formula & symmetry & case & functional & remark & result \\
\hline
Cd5SSe3Te & I4mm & - & HISS & - & calculated band-gap energy 0.00 eV \\
Hg$_3$Zn$_3$SSe$_5$ & P3m1 & - & DFT (PBEsol) & - & Hill shear modulus 18.85 GPa; Young's modulus (Voigt–Reuss–Hill average) 50.97 GPa; C11 79.59 GPa; C12 45.13 GPa; C13 40.66 GPa; C33 108.6 GPa \\
monoclinic HfO$_2$ & P2$_1$/c & La substituting for Hf next to La substituting for Hf (LaHf–LaHf) & DFT (r2SCAN) & the host may rearrange around La_Hf–La_Hf(+1); a lower state of La_Hf–La_Hf(+1) may be missing; the host may rearrange around La_Hf–La_Hf(0) & charge-state transition level (+1/0) referenced to the VBM -0.42 eV \\
C$_{15}$H$_{14}$BrNO$_3$ & P$\bar{1}$ & - & r²SCAN+rVV10 & - & 2p orbital population per C atom (occupied states) 2.7; centre of gravity of the occupied C 2p states with respect to the top of the valence band -5.68 eV; 1s orbital population per H atom (occupied states) 0.6; centre of gravity of the occupied H 1s states with respect to the top of the valence band -5.87 eV; 2p orbital population per O atom (occupied states) 4.1; centre of gravity of the occupied O 2p states with respect to the top of the valence band -4.83 eV \\
SrLaAgSe2S & Cmcm & N on S's site & DD-RSH-CAM & further charges may be stable & acceptor ionization energy (0/-1) 0.62 eV; charge-state transition level (0/-1) under the CBM 1.93 eV \\
a-TiO$_2$-HfO$_2$ (molar ratio 88:12) & - & - & r²SCAN+rVV10 & a learned potential made the glass & high-frequency dielectric constant 5.47; static permittivity ε$_s$ 28.2 \\
Ti$_4$CrWAl$_2$Ga$_2$ & Pm & 4 + 4 superlattice & PET-OMat-S (machine-learned potential) & - & bulk elastic modulus 114 GPa \\
HfTa$_4$Nb$_3$ & P4/mmm & - & DFT (r2SCAN) & - & N(E$_F$) including spin-orbit coupling 1.36 per eV per atom; cohesive energy per atom with spin-orbit coupling (SOC) 6.84 eV atom⁻¹ \\
Al$_4$BPAs$_4$ & Imm2 & on the lattice of Ga4BPAs4 & DFT (PBEsol) & - & directional harmonic mean hole mass ⟨1/m$_h$*⟩⁻¹ 0.259 m₀ \\
BaCa$_2$PN & P6$_3$/mmc & gap: G0W0, wavelength: 248, period: 100, width: 30, height: 150 & Meep, on r²SCAN with the gap of G0W0@r²SCAN & - & extinction ratio of the wire grid at 248 nm 38.9 dB; wire-grid polarizer transmittance at 248 nm 42 % \\
CsRb$_3$Gd$_4$S$_8$ & R$\bar{3}$m & - & MACE-MPA-0 (machine-learned potential) & - & C44 21.25 GPa; ν (Hill average) 0.243; longitudinal sound velocity v$_l$ (polycrystalline) 3.916 km s⁻¹; polycrystalline shear wave velocity 2.282 km s⁻¹; Debye temperature from elastic constants 245.2 K \\
Nb5In2Ga & I4/mcm & - & DFT (r2SCAN) & - & shear modulus G 79.0 GPa; elastic modulus 203 GPa; ν 0.29; theoretical density 8.62 g/cm³; bulk modulus B 157 GPa; universal elastic anisotropy index 0.16 \\
Co$_2$InGe$_2$ & C2/m & - & hybrid DFT (HSE06) & - & calculated band-gap energy 0.00 eV \\
Fe$_3$Co$_4$Si & P4/mmm & - & DFT (r2SCAN) & - & maximum on-site magnetic moment 3.15 μ_B; μ$_{0M}$ 2.03 T; absolute value of the spin polarization at E$_F$ 13 %; FM stabilisation energy against the most favourable competing order 193 meV per magnetic atom \\
RbZnSbCl$_6$ & P312 & - & r²SCAN with spin–orbit coupling & - & r2SCAN gap with SOC 3.46 eV \\
Sr2SmSbO6 & P21/c & - & DFT (r2SCAN) & - & position of the strongest Raman peak 729 cm-1; area fraction of the most intense Raman line in per cent 35; absolute Raman efficiency of the dominant peak 100 ×10⁻⁹ per cm per sr; Raman scattering efficiency dS/dΩ summed over all modes 300 ×10⁻⁹ per cm per sr; Tr(ε$_∞$)/3 3.76 \\
BaSr2(AsO4)2 & R-3m & - & DFT (r2SCAN) & - & convex hull distance ΔE$_{hull}$ 10 meV per atom; cohesive energy of the solid 5.13 eV atom⁻¹; theoretical density 5.23 g/cm³ \\
RuAg & Pm$\bar{3}$m & - & mBEEF & - & volume 15.1 A^3/atom \\
HfVBr6 & P-31m & - & r²SCAN+U+rVV10 & - & Hf RMS displacement per axis at 298 K 0.132 Å; V RMS displacement per axis at 298 K 0.135 Å; Br RMS displacement per axis at 298 K 0.156 Å \\
Mg$_2$VO$_3$ & C2/m & - & r²SCAN+U & - & heat of formation -2.74 eV atom⁻¹ \\
Ba$_2$LaTe$_3$ & P$\bar{3}$m1 & - & r²SCAN+rVV10 & - & CIE 1976 lightness 46; a* -6; CIELAB b* -14; metric chroma C*$_{ab}$ 15 \\
SrMg$_3$SnN$_4$ & Cm & - & DFT (r2SCAN) & - & m$_e$* 0.23 m₀ \\
Y$_2$Ni$_2$Zn & Immm & - & DFT (r2SCAN) & - & unscreened Drude plasma energy 3.91 eV; lowest principal unscreened plasma frequency 2.85 eV; lowest plasmon energy 13.21 eV; plasmonic FOM (−Re ε/Im ε) at 633 nm 0.07; solar absorptivity of the opaque material 40 %; light transmittance τ$_v$ of a 10 nm layer 24 % \\
NaVBr6 & F-43m & - & PET-OMat-S (machine-learned potential) & - & softest optical mode frequency at q = 0 (negative if unstable) -67.88 cm-1 \\